DFT results

When EuMgSi (space group Pnma) is calculated with r²SCAN, the Eu 5d contribution to N(E_F) in states per eV per Eu atom is 0.28, the Eu 4f contribution to N(E_F) in states per eV per Eu atom is 0.81 and the Si 3p contribution to N(E_F) in states per eV per Si atom is 0.13. When Ba2S6TaY (space group Fm-3m) is calculated with r2SCAN+rVV10, the average net Bader charge per Ba atom is 1.58 e, the average net Bader charge per Y atom is 1.99 e, the average net Bader charge per Ta atom is 2.31 e and the average net Bader charge per S atom is -1.24 e. When the 151Eu Mössbauer spectrum of Sr2EuI6 (space group C2/m) is calculated with r2SCAN+rVV10, the isomeric shift of Eu referred to EuF3 is -13.5 mm/s, the Eu Mössbauer quadrupole coupling constant e²qQ is 2.78 mm/s, the main component V_zz of the EFG tensor at Eu is 2.21 ×10²¹ V/m² and the η of the EFG at Eu is 0.08. When PdSn2 (space group Fm-3m) is calculated with HSE06, the lowest Γ-point phonon frequency excluding acoustic modes (imaginary reported as negative) is 127.8 1/cm. We ran r²SCAN on CaP2Zr (space group R-3m) and found that its reflectance at a wavelength of 450 nm is 26 %, its reflectance at a wavelength of 550 nm is 43 %, its reflectance at a wavelength of 633 nm is 45 % and its reflectance at a wavelength of 650 nm is 45 %. When the (0 1 0) As4KRh4Sr surface (space group Cmmm) is calculated with RPBE, the RPBE-calculated carbon adsorption energy ΔE_C* is 3.29 eV, the adsorption energy of CH3 calculated with the RPBE functional is 0.53 eV and the energy of adsorption of C minus that of CH3 using the Hammer–Hansen–Nørskov revised PBE (RPBE) functional is 2.76 eV. When Pt3Sn deposited on 4H-SiC (0001) is calculated with r²SCAN, the interfacial energy γ is 0.07 J m⁻². When AgAu2RhSc4 (space group R-3m) is calculated with r²SCAN, the ε″ (interband, 3 eV) is 8.3 and the ε″ (interband, 5 eV) is 8.3.